{"formula": "NaGaTe₂ (sodium gallium telluride)", "sg": "I4̄2d, No. 122", "xc": "HSE06", "formation energy per atom [eV/atom]": -0.71}
{"formula": "AgIn₃Sn₂S₈ (silver indium tin sulfide)", "sg": "R3m, No. 160", "xc": "r2SCAN", "average QTAIM charge of Ag [e]": 0.47, "average QTAIM charge of In [e]": 1.44, "average QTAIM charge of Sn [e]": 1.38, "average QTAIM charge of S [e]": -0.95}
{"formula": "KSr₂Cd₂Sb₃ (potassium strontium cadmium antimonide)", "sg": "Pnma, No. 62", "xc": "r²SCAN+rVV10", "me* (DOS) [mₑ]": 0.36, "Nc at 300 K [per cm³]": 5.5e+18, "spacing of the two lowest CBs [eV]": 0.37, "hole mass [mₑ]": 0.47, "valence-band density-of-states effective mass [mₑ]": 0.58, "valence band effective density of states Nv at 300 K [per cm³]": 1.1e+19}
{"formula": "Ag2Al2SnS6", "sg": "C2/m", "case": "119Sn Mössbauer spectrum", "xc": "r2SCAN", "Sn Mössbauer isomer shift with respect to CaSnO₃ or SnO₂ [mm/s]": 1.09, "quadrupolar splitting for Sn [mm/s]": 0.43, "zz component of the Sn electric-field-gradient tensor in its principal axis system [×10²¹ V/m²]": -5.11, "Sn quadrupolar asymmetry parameter ηQ": 0.26}
{"formula": "CrS₂ (chromium sulfide)", "sg": "R3m, No. 160", "xc": "r²SCAN+rVV10", "mh (∥ ab) [mₑ]": 4.3, "mh* (∥ c) [mₑ]": 4.3}
{"formula": "AuCu3-type Pd₃Pu", "sg": "Pm3̄m, No. 221", "xc": "r2SCAN", "magnetic moment per atom [Bohr magnetons per atom]": 0.00}
{"formula": "La6C2N", "sg": "C2/m", "xc": "r²SCAN+rVV10", "La–N nearest-neighbor distance [Å]": 2.52, "La–C nearest-neighbor distance [Å]": 2.57}
{"formula": "InO₄V-III", "xc": "WC", "remark": "doubtful: it includes the strain energy of another functional's geometry", "formation energy per atom [eV/atom]": -2.08}
{"formula": "Y2Ir5P2", "sg": "P4/mmm", "xc": "r2SCAN", "zz component of the P electric-field-gradient tensor in its principal axis system [×10²¹ V/m²]": 5.04, "P quadrupolar asymmetry parameter ηQ": 0.00}
{"formula": "Sr4Au2Zn", "sg": "R-3m", "xc": "r2SCAN", "reflectance at 450 nm [%]": 40, "reflectance at 550 nm [%]": 37, "reflectance at 633 nm [%]": 43, "reflectance at 650 nm [%]": 46}
{"formula": "Ga₃In₈MgN₈Ni₂₆Pd₂", "sg": "Pm, No. 6", "xc": "r2SCAN", "V/N [Å^3/atom]": 11.8}
{"formula": "PbCdCl₄ (lead cadmium chloride)", "sg": "C2/m, No. 12", "xc": "r²SCAN+rVV10", "formation energy per atom [eV/atom]": -1.39}
{"formula": "Sc4SbAsTe2", "sg": "P2/m", "xc": "r2SCAN", "V/N [Å^3/atom]": 24.3}
{"formula": "FeP₄ (iron phosphide)", "sg": "C2/c, No. 15", "xc": "r²SCAN shifted to the HSE06 gap", "calculated offset of the absorption onset above the band gap [eV]": 0.38, "direct absorption edge (α = 10 μm⁻¹) [eV]": 2.47, "direct optical absorption coefficient α at λ = 589 nm [per μm]": 0.00, "ideal PCE at 0.5 μm absorber thickness (direct transitions only) [%]": 14.2}
{"formula": "AgBa₂O₆Sb", "sg": "I4/m, No. 87", "xc": "r2SCAN", "r2SCAN band gap without spin-orbit coupling [eV]": 1.00}
{"formula": "AsF₆LiRb₂", "sg": "Fm3̄m, No. 225", "case": "uniaxial ε_[001] = -3.6%, ε⊥ = 0", "xc": "PBEsol", "electron effective mass [mₑ]": 1.28}